MgLa2As2 in P4/mbm, #127 was studied in r2SCAN+rVV10, where its conventional cell volume equals 258.2 Å³ and its number of formula units Z equals 2.
NiAs-type AlP in P63/mmc was studied in GFN1-xTB (tight binding), where its conventional cell volume equals 70.19 Å³, its number of atoms in the cell equals 4 and its volume per atom equals 17.55 Å³.
Within GGA-PBE, MnRb3O4 in Cmc21, #36 is found to have a conventional cell volume (32 atoms) of 673.0 Å³.
Within r²SCAN, LaAsO3 in P21/m, #11 is found to have a conventional cell volume of 141.9 Å³, a number of formula units Z of 2 and a volume per atom of 14.19 Å³.
ScCuB in Cmcm was studied in GGA-PBEsol, where its conventional cell volume (12 atoms) equals 146.5 Å³.
Within GGA-PBE, ZnHgTe2 in P-4m2, #115 is found to have a conventional cell volume of 131.3 Å³, a number of atoms in the cell of 4 and a volume per atom of 32.82 Å³.
Within r²SCAN, β1-AlCu3 in Fm-3m, #225 is found to have a conventional cell volume (Z = 4) of 193.2 Å³ and a volume per atom of 12.08 Å³.
InN in P-6m2 was studied in r²SCAN, where its conventional cell volume (2 atoms) equals 26.12 Å³.